Within r2SCAN+U, CuMg2Ta2O8 [C2/c] is found to have an E_form of -2.79 eV/atom.

In (101) on a WN (0001) substrate was studied in r2SCAN+rVV10, where its interfacial work of separation equals 3.21 J m⁻², its shortest distance across the interface equals 2.71 Å and its V_CPD equals -1.30 eV.

Within r2SCAN, neutral interstitial oxygen in sodium trithiophosphate (Na₃POS₃) [Cmc2₁] (32-atom cell, from the pure elements) is found to have an energy of formation of -0.94 eV.

Co₃Cu₃O₁₆Te₂ [P1] was studied in r2SCAN+U, where its C11 equals 239 GPa, its C12 equals 78.1 GPa, its C13 equals 83.0 GPa, its C22 equals 213 GPa, its C23 equals 79.5 GPa and its C33 equals 220 GPa.

full-Heusler AlCo₂Fe was studied in PBEsol, where its electron-phonon mass enhancement parameter λ of minority-spin carriers equals 0.024 and its electron–phonon transport coupling constant λ_tr for minority-spin carriers equals 0.03.

Ca₂Cl₈CoPb [P2/m] was studied in r2SCAN+U+rVV10, where its absolute local spin moment on Co including SOC equals 2.70 μB.

Positive charge carriers (holes) in As₄Mg₂SiSn [I-4] was studied in r2SCAN + spin-orbit coupling, where its Seebeck coefficient α for a doping density of 1e+18/cm³ at 600 K equals 643 μV K⁻¹, its Seebeck coefficient α for a doping density of 1e+19/cm³ at 600 K equals 446 μV K⁻¹, its Seebeck coefficient α for a doping density of 1e+20/cm³ at 600 K equals 259 μV K⁻¹ and its Seebeck coefficient α for a doping density of 1e+21/cm³ at 600 K equals 113 μV K⁻¹.

Within r2SCAN+rVV10 with HSE06 band edges, a tungsten vacancy defect in ordered W₀.₅Mo₀.₅Se₂ [P-6m2] (in the growth that favours it most) (remark: further charges may be stable) is found to have a ΔE_f(q = +2) with the Fermi energy at the VBM of 3.94 eV, a ΔE_f(q = +1) with the Fermi energy at the VBM of 3.37 eV, a ΔE_f(q = 0) with the Fermi energy at the VBM of 3.42 eV, a ΔE_f(q = -1) with the Fermi energy at the VBM of 4.01 eV and a ΔE_f(q = -2) with the Fermi energy at the VBM of 5.04 eV.

lanthanum oxytelluride (La₂O₂Te) [I4/mmm] was studied in r2SCAN, where its E_form equals -3.30 eV/atom.

Within r2SCAN+U, GeMn₂O₆Zn [R3] is found to have an energy above the hull (EAH) of 43 meV/atom and a mass density of 5.62 g cm⁻³.

LiBa2Ag4Al5 [Amm2] was studied in r2SCAN, where its Ba 5d partial density of states at the Fermi level per eV per Ba atom equals 0.73, its Ag 4d partial density of states at the Fermi level per eV per Ag atom equals 0.050 and its Al 3p partial density of states at the Fermi level per eV per Al atom equals 0.40.

S₂SnSr [P2₁/c] was studied in HSE06, where its theoretical bandgap equals 1.84 eV.

Within GAM, Cr2TaNbC4 [R3m] (R3m order with 30% unlike pairs) (remark: doubtful: it includes the strain energy of another functional's geometry) is found to have an E_form of 0.34 eV/atom.

Within TASK, Cd₄MgS₃Te₂ [R3m] is found to have a theoretical minimum vertical band gap of 1.547 eV.

Within r2SCAN+rVV10, amorphous Si₀.₈₃Al₀.₁₇O₁.₇₇N₀.₀₉ (remark: a learned potential made the glass) is found to have a ρ of 2.421 g cm⁻³, an E-modulus of 85.7 GPa, a mean number of nearest neighbours around a cation of 4.01, an average distance between bonded atoms of 1.650 Å and an E_form of -2.86 eV/atom.

cubic antiperovskite AsBa₃N was studied in r2SCAN+rVV10, where its band gap pressure coefficient equals -52.2 meV/GPa, its theoretical slope of E_g versus the natural logarithm of volume equals 2.31 eV, its theoretical logarithmic volume derivative of the minimum direct bandgap equals 2.31 eV and its bulk modulus −V(∂P/∂V) equals 44.3 GPa.